DFT results

According to LDA (VWN), trigonal PtLaI (P3̄m1) has a harmonic mean of the directional hole effective masses of 0.699 m0.

At the r²SCAN+D3(BJ)-ATM level, Rb2K2BeP2 (R3m) shows a harmonic mean of the directional hole effective masses of 2.241 m0, a highest Gamma-point phonon wavenumber of the calculated cell of 877.2 cm-1 and an E_mix (ref. Rb₄BeP₂ and K₄BeP₂, both R3̄m) of 7.393 meV atom⁻¹.

At the TASK level, tetragonal Y₂OS₂ (P4/nmm) (remark: doubtful) shows a harmonic mean of the directional hole effective masses of 1.093 m0.

At the PBEsol level, monoclinic C₄Se₆ (P2₁/c) shows a harmonic mean of the directional hole effective masses of 1.336 m0.